DFT results

At the r2SCAN level, Y2AgSi3 (Imm2) (remark: metallic, and in good metals electrons carry most of the heat) shows a ratio of bulk to shear moduli (K/G) of 1.78, a longitudinal wave velocity of 5.83 km s⁻¹, a speed of sound (transverse waves) of 3.30 km s⁻¹, a Debye sound velocity vD of 3.67 km s⁻¹, a ΘD of 403 K and a minimum phonon thermal conductivity of 0.94 W/(m K).
According to r²SCAN + spin-orbit coupling, electrons in delafossite CuInO2 (R-3m) (remark: The undoped crystal's own electrons and holes change the coefficient by 10 μV/K or more up to 10¹⁸ per cm³ at 600 K and up to 10¹⁹ at 900 K, and the second set's often at heavier doping and lower temperature too. Those values hang on the gap, and on giving electrons and holes the same relaxation time. r2SCAN usually makes a gap too narrow. HSE06 gives these bands a gap of 1.68 eV) has an absolute Seebeck coefficient S(T = 300 K) at doping level N = 1e+18 cm⁻³ of -407 uV/K, an absolute Seebeck coefficient S(T = 300 K) at doping level N = 1e+19 cm⁻³ of -216 uV/K and an absolute Seebeck coefficient S(T = 300 K) at doping level N = 1e+20 cm⁻³ of -70 uV/K.
At the r2SCAN level, Sr4PdAg2 (C2/m) shows a bandwidth of hyperbolic dispersion of 0.00 eV and an average interband ε₂ between 800 and 2500 nm of 30.
According to r2SCAN, hexagonal Am2Ge (P-62m, No. 189) has a D(EF) of 0.81 per eV per atom.
According to BLYP, cubic ordered Sr0.75Ca0.25Se (Pm-3m, No. 221) (strained +2.25% in shear between [110] and [001]) has a theoretical band gap of 2.34 eV.
According to r2SCAN, cubic IrPt7 (Fm-3m, No. 225) has an elastic stiffness C11 of 362 GPa, an elastic stiffness C12 of 247 GPa and an elastic stiffness C44 of 80.6 GPa.
At the r²SCAN+rVV10 with HSE06 band edges level, a bcc Cs (110) contact to tetragonal LaCuOSe (100) (remark: this method failed a lab check: a barrier's change between two metals on one substrate) shows an Ec − EF at the interface of 0.67 eV and an EF − Ev at the interface of 1.96 eV.
According to PBEsol, tetragonal Ta3Tl (P4/mmm, No. 123) (at 3 GPa) (remark: without LO-TO splitting) has a highest optical phonon frequency at Γ of 187 1/cm.
According to r2SCAN, cubic CrRh3 (Pm-3m, No. 221) (ε_biax = +1% in the (001) plane) has an electronic density of states near the Fermi level (within about 0.2 eV) of 1.027 states/eV per atom, a mean carrier speed at the Fermi energy of 4.945 10⁵ m/s, a spin polarisation near the Fermi level of 23.31 % and a maximum local spin moment of 2.724 Bohr magnetons.
At the r²SCAN+rVV10 level, KYGeS3 (P21/m) shows a VB1–VB2 splitting of 0.73 eV.
According to r²SCAN with HSE06 band edges, Li at an interstitial site in post-aragonite BaCO3 (remark: further charges may be stable) has a (0/1+) charge transition level above the VBM of 4.74 eV and a (0/1+) charge transition level below the CBM of 1.73 eV.
According to mBEEF, monoclinic Sn4AsI2Br3 (C2/m, No. 12) has an electron effective mass of 0.19 m_e.
According to r2SCAN, orthorhombic Sr2Ni2GeN (Immm, No. 71) has a N 2p orbital occupancy per atom of 4.5 and a centre of gravity of the occupied N 2p states with respect to the Fermi energy of -4.00 eV.
At the WC level, monoclinic Hg2Zn2STe3 (Pm, No. 6) (remark: doubtful: it includes the strain energy of another functional's geometry) shows a formation enthalpy of -0.26 eV per atom.
At the r2SCAN level, tetragonal SrRhAl5 (P4/mmm, No. 123) shows a dip position in the reflection spectrum of 700 nm and a reflectance at the dip minimum of 55 %.
According to r²SCAN+rVV10, rhombohedral Hg2SnBr2 (R-3m, No. 166) has a Hg 5d orbital occupancy per atom of 10, a band center ε_5d − E_VBM of occupied Hg states of -5.51 eV, a Sn 5s orbital occupancy per atom of 2.0, a band center ε_5s − E_VBM of occupied Sn states of -6.17 eV, a Sn 5p orbital occupancy per atom of 1.5 and a Br 4p orbital occupancy per atom of 5.3.
According to r2SCAN, orthorhombic Ta3Co5 (Cmmm, No. 65) (uniaxial strain ε = -3.6% along [010]) has a cell volume per atom of 12.8 A^3/atom.
At the r2SCAN level, hexagonal Ba3ZrOs2O9 (P6_3/mmc, No. 194) shows an Os–O nearest-neighbor distance of 2.00 angstrom, a Zr–O nearest-neighbor distance of 2.09 angstrom and a Ba–O nearest-neighbor distance of 2.82 angstrom.
According to r2SCAN, Sc4PdZn3 (P4/mmm) has a bandwidth of hyperbolic dispersion of 0.00 eV and an average interband ε₂ between 800 and 2500 nm of 18.
According to r²SCAN+rVV10, rhombohedral Cs4Sm3TmSe8 (R-3m, No. 166) has a DOS effective mass md* of the conduction band of 0.96 m_e, an effective DOS Nc (T = 300 K) of 2.3e+19 cm⁻³, an energy difference between the first and second conduction bands of 0.01 eV, a hole mass of 0.74 m_e, a hole DOS mass mdh of 1.5 m_e and an effective DOS Nv (T = 300 K) of 4.6e+19 cm⁻³.
At the r2SCAN level, monoclinic Sc6PN2S3 (C2/m, No. 12) shows a cell volume per atom of 15.7 A^3/atom.
According to r2SCAN, Y2Bi2O7 (Fd-3m) has a magnetic moment on the bismuth atom of 0.05 Bohr magnetons.
At the r2SCAN level, monoclinic Rb3BaBi(P2O7)2 (P2_1, No. 4) shows a ratio of bulk to shear moduli (K/G) of 2.10, a longitudinal wave velocity of 3.78 km s⁻¹, a speed of sound (transverse waves) of 2.04 km s⁻¹, a Debye sound velocity vD of 2.28 km s⁻¹, a ΘD of 265 K and a minimum phonon thermal conductivity of 0.67 W/(m K).
According to r2SCAN, rhombohedral Li2MgZnH6 (R3, No. 146) (at 3 GPa) (remark: without LO-TO splitting) has a highest optical phonon frequency at Γ of 1531 1/cm.